DFT results

At the PET-MAD-S 1.6 (machine-learned potential) level, V2Cu3Ir3 (P-6m2) shows a bulk modulus B0 of 227 GPa.
At the r2SCAN meta-GGA level, Hf4GaSi3 (Pmm2) shows a bulk modulus B0 of 153 GPa.